Calculated properties

| formula | symmetry | functional | calculated energy difference ΔE (absorption onset minus band gap) [eV] | lowest photon energy with direct absorption coefficient α<sub>dir</sub> ≥ 10 μm⁻¹ [eV] | α<sub>dir</sub>(589 nm) [per μm] | photovoltaic efficiency limit of a 0.5 μm film from direct optical transitions [%] |
|---|---|---|---|---|---|---|
| rubidium uranium osmium oxide (Rb<sub>2</sub>U<sub>3</sub>OsO<sub>12</sub>) | C2/m | r2SCAN shifted to the HSE06 gap | 0.03 | 3.18 | 0.00 | 9.3 |